DFT results

Within PBEsol + SOC, Ir5Sn7 (space group #107) is found to have a resistivity rise at 300 K of 0.35 % per K, a resistivity at 77 K of 20 μΩ cm, a resistivity of 8nm wire along best of three axes at 300 K of 120 μΩ cm, a current weighted mean free path at 300 K of 3.2 nm, a Drude lifetime at 300 K of 8.4 fs and an electronic thermal conductivity by Wiedemann Franz at 300 K of 7.2 W/(m K).
MoSiZr (space group #62) was studied in r²SCAN, where its resistivity rise at 300 K equals 0.39 % per K, its resistivity at 77 K equals 4.5 μΩ cm, its resistivity of 8nm wire along best of three axes at 300 K equals 54 μΩ cm, its current weighted mean free path at 300 K equals 5.9 nm, its Drude lifetime at 300 K equals 14 fs and its electronic thermal conductivity by Wiedemann Franz at 300 K equals 18 W/(m K).
Within r²SCAN, CsCl-type MgPr is found to have a resistivity rise at 300 K of 0.35 % per K, a resistivity at 77 K of 12 μΩ cm, a resistivity of 8nm wire along best of three axes at 300 K of 68 μΩ cm, a current weighted mean free path at 300 K of 3.1 nm, a Drude lifetime at 300 K of 6.9 fs and an electronic thermal conductivity by Wiedemann Franz at 300 K of 13 W/(m K).
Within PBEsol + SOC, Au2Sr (space group #74) is found to have a resistivity rise at 300 K of 0.34 % per K, a resistivity at 77 K of 3.0 μΩ cm, a resistivity of 8nm wire along best of three axes at 300 K of 24 μΩ cm, a current weighted mean free path at 300 K of 15 nm, a Drude lifetime at 300 K of 18 fs and an electronic thermal conductivity by Wiedemann Franz at 300 K of 54 W/(m K).